{"compound": "LuTaO4", "space_group": "I41/a", "system": "Lu on Ta's site", "method": "r²SCAN with HSE06 band edges", "remark": "further charges may be stable", "transition level above valence band (0/-1) [eV]": 0.93, "transition level below conduction band (0/-1) [eV]": 5.08, "transition level above valence band (-1/-2) [eV]": 1.09, "transition level below conduction band (-1/-2) [eV]": 4.92}
{"compound": "2H-tin(IV) sulfide", "system": "+0.8% biaxial strain parallel to (10-10)", "method": "HSE06+D3", "lowest optical phonon at the zone centre (negative if imaginary) [cm⁻¹]": 203.6}
{"compound": "scheelite-type calcium selenate", "system": "evaluated at temperature T = 600 K", "method": "r2SCAN", "median free path (heat carriers) [nm]": 5.3, "median speed (heat carriers) [km/s]": 3.0, "median lifetime (heat carriers) [ps]": 1.7}
{"compound": "AlMg14NiO16", "space_group": "Pmmm, orthorhombic", "method": "r²SCAN+U", "shear modulus [GPa]": 125, "Young's modulus [GPa]": 300, "Poisson ratio": 0.20, "density [g/cm³]": 3.82, "hydrostatic bulk modulus [GPa]": 168, "universal anisotropy index": 0.16}
{"compound": "Al3NO3 glass", "system": "gallium substituting for aluminum", "method": "HSE06", "remark": "this method failed its lab check in oxides; a learned potential made the glass; the carrier often lies away from the defect", "standard deviation over sites of the transition level above valence band (+1/0) [eV]": 0.38}
{"compound": "U(C2O4)2·2H2O", "space_group": "C2/c, monoclinic", "method": "r²SCAN+rVV10", "hole mass within layers [m_e]": 29, "hole density of states mass [m_e]": 17, "effective density of valence states at 300 K [per cm³]": 1.8e+21, "distance to the next valence band of its spin [eV]": 0.00, "distance to the valence top of the other spin [eV]": 1.73}
{"compound": "hexagonal Laves phase TaV2", "system": "neutral vanadium vacancy defect (6-fold site), in the tantalum-rich limit, using a cell of 36 atoms", "method": "PET-MAD-S 1.6 (machine-learned potential)", "formation energy [eV]": 2.37}
{"compound": "ZnGaAlSe4", "space_group": "I-4", "system": "at 600 K", "method": "r2SCAN", "lattice thermal conductivity (a) [W/(m K)]": 4.5, "lattice thermal conductivity (b) [W/(m K)]": 4.5, "lattice thermal conductivity (c) [W/(m K)]": 3.9}
{"compound": "SbF3 (antimony(III) fluoride)", "space_group": "Ama2, orthorhombic", "method": "r²SCAN+rVV10 shifted to the HSE06 gap", "refractive index at long wavelengths": 1.70, "electronic permittivity": 2.90, "refractive index at 589 nm": 1.73, "birefringence at long wavelengths": 0.063, "birefringence at 589 nm": 0.071, "Abbe number": 34, "measured": "refractive index = 1.574 (at 589 nm, least principal value)"}
{"compound": "Au2BaO2", "space_group": "I41/amd, tetragonal", "method": "r2SCAN", "volume [Å³/atom]": 19.1}
{"compound": "TmIr2", "space_group": "Fd-3m", "system": "(111) surface", "method": "RPBE", "adsorption energy of CO by RPBE [eV]": -2.80}
{"compound": "La5NiPb3(0001) surface", "space_group": "P63/mcm, hexagonal", "system": "top layer La2Ni, then La3Pb3", "method": "r2SCAN", "work function [eV]": 2.51}